Simulation summary

crystal  space group  method  theoretical lowest direct bandgap [eV]
Li3PS4  P-43m  DFT-HSE06  4.29